Simulation summary

Compound, Space group, Method, non-dissociative NH₃ adsorption energy for structures optimised and evaluated with a machine-learning interatomic potential [eV]
Y₄ON(001) surface, P2₁/m, PET-MAD, -1.02